Computed values

Calculations on Fe2Co3Ge (iron cobalt germanide) (P-3m1) with DFT (r2SCAN) yield a vibrational entropy S_vib at T = 50 K of 5.4 J/(mol K), a vibrational entropy S_vib at T = 100 K of 34.8 J/(mol K), a vibrational entropy S_vib at T = 200 K of 103.2 J/(mol K), a vibrational entropy S_vib at T = 298 K of 154.8 J/(mol K), a vibrational entropy S_vib at T = 600 K of 254.4 J/(mol K) and a vibrational entropy S_vib at T = 1000 K of 329.4 J/(mol K).
With r2SCAN+rVV10, we obtain for Tl5AsTe (P2_1/m) a distance to the convex hull of 38 meV atom⁻¹, a cohesion energy of 2.60 eV atom⁻¹, a density of states at the Fermi level of 0.17 per eV per atom, a bare linear specific-heat coefficient γb of 2.73 mJ/(mol K²), a ρ of 9.07 g/cm3 and a heat of formation with spin-orbit effects included of -0.074 eV atom⁻¹.
Calculations on LuInN2 (lutetium indium nitride) (I4_1/amd) with DFT (r2SCAN) yield a lowest ω_opt(Γ) (< 0 if imaginary) of 117.7 cm⁻¹, an average linear thermal expansion coefficient at 300 K of 8.792 ppm/K, a linear thermal expansion coefficient perpendicular to the c axis at 300 K of 9.454 ppm/K, a linear expansion coefficient α∥c at 300 K of 7.469 ppm/K, a mode-averaged Grüneisen parameter at T = 300 K of 1.841 and a CP(T = 300 K) of 84.16 J/(mol K).
With PBEsol+DMFT, we obtain for TaNbSi3C5 (P3m1) an electronic specific-heat coefficient γ of 10.40 mJ/(mol K²).
Calculations on Y2Pd9Te (yttrium palladium telluride) (P4/mmm) with DFT (r2SCAN) yield a distance to the convex hull of 36 meV atom⁻¹, a cohesion energy of 4.60 eV atom⁻¹, a density of states at the Fermi level of 0.44 per eV per atom, a bare linear specific-heat coefficient γb of 12.4 mJ/(mol K²), a ρ of 10.29 g/cm3 and a heat of formation with spin-orbit effects included of -0.639 eV atom⁻¹.
With r2SCAN+rVV10, we obtain for MgGeF4 (C2) an isochoric molar heat capacity at 50 K of 27.6 J/(mol K), an isochoric molar heat capacity at 100 K of 61.8 J/(mol K), an isochoric molar heat capacity at 200 K of 105.6 J/(mol K), an isochoric molar heat capacity at 298 K of 125.4 J/(mol K), an isochoric molar heat capacity at 600 K of 142.8 J/(mol K) and an isochoric molar heat capacity at 1000 K of 147.0 J/(mol K).
With PBEsol+DMFT, we obtain for intermetallic HfPd2In (P4/mmm) an electronic specific-heat coefficient γ of 5.048 mJ/(mol K²).
With PBEsol+DMFT, we obtain for LaNi2N4 (I41/a) an electronic specific-heat coefficient γ of 8.666 mJ/(mol K²).
Calculations on intermetallic BaMgAu2Zn2 (P-3m1) with DFT (r2SCAN) yield a distance to the convex hull of 0.0 meV atom⁻¹, a cohesion energy of 2.81 eV atom⁻¹, a density of states at the Fermi level of 0.46 per eV per atom, a bare linear specific-heat coefficient γb of 6.48 mJ/(mol K²), a ρ of 8.43 g/cm3 and a heat of formation with spin-orbit effects included of -0.565 eV atom⁻¹.
Calculations on the ordered Hf0.8Ti0.2Zn (101) surface (P4/mmm) (6.3 Å thick layer) with PBEsol+DMFT yield an electronic specific-heat coefficient γ of 4.454 mJ/(mol K²).
Calculations on Sc2Hf2N3 (scandium hafnium nitride) (C2/m) with r2SCAN, quasi-harmonic to first order, at constant pressure, with the electrons' part, if any yield a Cp(300 K) from r2SCAN of 141.4 J/(mol K).
With r2SCAN+rVV10, we obtain for intermetallic ZrBi2 (C2/m) a distance to the convex hull of 35 meV atom⁻¹, a cohesion energy of 4.04 eV atom⁻¹, a density of states at the Fermi level of 0.30 per eV per atom, a bare linear specific-heat coefficient γb of 2.16 mJ/(mol K²), a ρ of 10.32 g/cm3 and a heat of formation with spin-orbit effects included of -0.325 eV atom⁻¹.
With DFT (r2SCAN), we obtain for chalcopyrite copper indium sulfide (CuInS2) (I-42d) a vibrational entropy S_vib at T = 50 K of 18.4 J/(mol K), a vibrational entropy S_vib at T = 100 K of 48.4 J/(mol K), a vibrational entropy S_vib at T = 200 K of 97.6 J/(mol K), a vibrational entropy S_vib at T = 298 K of 132.8 J/(mol K), a vibrational entropy S_vib at T = 600 K of 199.2 J/(mol K) and a vibrational entropy S_vib at T = 1000 K of 249.6 J/(mol K).
With PBEsol+DMFT, we obtain for HfTiSb (hafnium titanium antimonide) (P-62m) an electronic specific-heat coefficient γ of 8.616 mJ/(mol K²).
With DFT (r2SCAN), we obtain for Sc4Ge3 (I-43d) a distance to the convex hull of 0.0 meV atom⁻¹, a cohesion energy of 4.89 eV atom⁻¹, a density of states at the Fermi level of 0.11 per eV per atom, a bare linear specific-heat coefficient γb of 1.89 mJ/(mol K²) and a ρ of 4.69 g/cm3.
Calculations on intermetallic Mg2Ag2Ga (Cmc2_1) with DFT (r2SCAN) yield a distance to the convex hull of 70 meV atom⁻¹, a cohesion energy of 2.51 eV atom⁻¹, a density of states at the Fermi level of 0.24 per eV per atom, a bare linear specific-heat coefficient γb of 2.80 mJ/(mol K²) and a ρ of 6.09 g/cm3.
With PBEsol+DMFT, we obtain for TiMo2AlC2 MAX phase an electronic specific-heat coefficient γ of 7.410 mJ/(mol K²).
With PBEsol, quasi-harmonic to first order, at constant pressure, with the electrons' part, if any, we obtain for chalcopyrite copper aluminum disulfide (CuAlS2) a PBEsol specific heat at constant pressure at 300 K of 87.2 J/(mol K).
Calculations on intermetallic PtNi4 (I4/m) (biaxially strained by +0.8% in the (001) plane) with PBEsol+DMFT yield an electronic specific-heat coefficient γ of 66.20 mJ/(mol K²).
Calculations on Sr2Ni4Ga3Si (strontium nickel gallium silicide) (P-4m2) with DFT (r2SCAN) yield a distance to the convex hull of 104 meV atom⁻¹, a cohesion energy of 3.94 eV atom⁻¹, a density of states at the Fermi level of 0.59 per eV per atom, a bare linear specific-heat coefficient γb of 13.9 mJ/(mol K²) and a ρ of 6.22 g/cm3.
Calculations on CsCl-type ruthenium aluminide (RuAl) with DFT (r2SCAN) yield an average linear thermal expansion coefficient at 300 K of 7.682 ppm/K, a mode-averaged Grüneisen parameter at T = 300 K of 1.814, a CP(T = 300 K) of 45.80 J/(mol K) and an entropy at 298.15 K of 50.20 J/(mol K).
Calculations on Sn2TiTe2Se4 (C2/m) (biaxially strained by -2% in the (001) plane) with PBEsol+DMFT yield an electronic specific-heat coefficient γ of 8.937 mJ/(mol K²).
With r2SCAN+rVV10, we obtain for Sr2Pd4InBi3 (P-4m2) a distance to the convex hull of 50 meV atom⁻¹, a cohesion energy of 3.84 eV atom⁻¹, a density of states at the Fermi level of 0.51 per eV per atom, a bare linear specific-heat coefficient γb of 12.1 mJ/(mol K²), a ρ of 9.12 g/cm3 and a heat of formation with spin-orbit effects included of -0.611 eV atom⁻¹.
Calculations on intermetallic Zr2Ti3Ga4 (P2_1/c) with DFT (r2SCAN) yield a distance to the convex hull of 0.0 meV atom⁻¹, a cohesion energy of 4.71 eV atom⁻¹, a density of states at the Fermi level of 0.58 per eV per atom, a bare linear specific-heat coefficient γb of 12.33 mJ/(mol K²) and a ρ of 6.34 g/cm3.